DFT results

Formula & Symmetry & Case & Theory & Formation energy [eV atom⁻¹] \\
\hline
Co₂FeGa₀.₅Si₀.₅ & #225 & configurationally random alloy & DFT (r2SCAN) & -0.35 \\
Mg2Y3Ag & P4/mmm & - & DFT (PBEsol) & -0.18 \\
Sc₃CrC₂N₂ & #194 & - & DFT (r2SCAN) & -1.28 \\
chalcopyrite LiGaTe₂ & - & - & optB88-vdW & -0.64 \\